Calculated properties

Task: estimate the r2SCAN+rVV10 with HSE06 band edges result for MgAl2Se4 (0001) (R-3m) with a Ru (0001) (P63/mmc) overlayer (remark: this method failed a lab check: a barrier's change between two metals on one substrate).
Answer: Schottky barrier to the conduction band 0.26 eV and Schottky barrier to the valence band 1.70 eV

Task: estimate the HSE06 result for delafossite CuGaO2.
Answer: conduction-band effective mass 0.46 m_e

Q: What does r2SCAN give for MgRh2Bi in Fm-3m, cubic?
A: The local magnetic moment on Rh is 0.43 μ_B.

Task: estimate the r2SCAN result for SrTaS3 in Pnma.
Answer: plasma frequency along the a axis 0.47 eV, intraband plasma frequency for b-axis polarisation 3.04 eV and c-axis plasma frequency 0.23 eV

Q: What does r2SCAN give for Ca2PbO4 in Pbam, orthorhombic?
A: The maximum phonon wavenumber is 580 cm-1, the ω_LO,max at Γ is 580 cm-1, the arithmetic mean of the phonon frequencies is 298 cm-1, the Debye temperature from the mean lattice vibrational frequency is 571 K, the width of the widest forbidden frequency range between phonon bands is 0 cm-1 and the zero-point energy is 55.4 meV/atom.

Q: What does r2SCAN give for Ga4NbO8 in C2/m, monoclinic?
A: The dE_g/dP is -6.2 meV/GPa, the calculated derivative of the band gap with respect to ln V is 0.97 eV, the calculated hydrostatic deformation potential of the lowest direct gap (dE/d ln V) is -0.63 eV and the bulk modulus B is 156 GPa.

Task: estimate the r2SCAN+U result for Ba4Fe3O10 in Cmce, orthorhombic.
Answer: shortest Fe–O bond length 1.81 Å and shortest Ba–O bond length 2.62 Å

Task: estimate the r2SCAN+rVV10 result for a SnSe (010) (Cmcm)/ZnFe2O4 (100) (Fd-3m) junction.
Answer: work of separation 1.01 J m⁻², closest atomic contact across the interface 2.13 Å and interfacial dipole energy -2.55 eV

Task: estimate the HSE06 result for Cr_Sc in ScSbTe3 in Pnma, orthorhombic.
Answer: acceptor ionization energy (-/0) 0.92 eV and (-/0) charge transition level below the CBM 0.24 eV

Task: estimate the r2SCAN result for Sr3Cu4Ga2 in C2/m.
Answer: shortest Cu–Ga bond length 2.46 Å and shortest Sr–Cu bond length 3.00 Å

Task: estimate the r2SCAN result for cubic Laves phase ScCo2.
Answer: scandium electric field gradient (V_zz) 0.00 ×10²¹ V/m², cobalt electric field gradient (V_zz) -4.40 ×10²¹ V/m², EFG asymmetry parameter η at the Co site 0.00, unsigned quadrupole coupling constant (QCC) of Co 44.7 MHz and highest NQR transition frequency for Co 9.58 MHz

Q: What does r2SCAN give for Fe6ZnAl in Amm2, orthorhombic?
A: The magnetic moment per atom is 1.9 Bohr magnetons per atom.

Q: What does PBEsol give for SrTe in P63/mmc (at 3 GPa)?
A: The lowest Γ-point phonon frequency excluding acoustic modes (imaginary reported as negative) is 90.10 cm-1.

Task: estimate the WC result for TaRh2 in Cmmm, orthorhombic (remark: doubtful: it includes the strain energy of another functional's geometry).
Answer: formation enthalpy -0.6 eV/atom

Q: What does r2SCAN+rVV10 give for the ML MoSi2N4/Ti3C2Cl2 interface?
A: The unrelaxed work of separation W_sep is 0.292 J m⁻², the interlayer distance is 3.261 Å, the work function Φ of the contact is 4.744 eV and the vacuum level shift on adding the 2D layer is -0.014 eV.

Task: estimate the r2SCAN+rVV10 result for Cs2KAu3Bi2 in R-3m, rhombohedral.
Answer: calculated minimum direct band gap 1.62 eV and calculated fundamental gap including spin–orbit effects 1.07 eV